Simulation summary

Task: estimate the r²SCAN result for Sr₂Ag₅Zn₅ in Pmmm.
Answer: E_f -0.21 eV/atom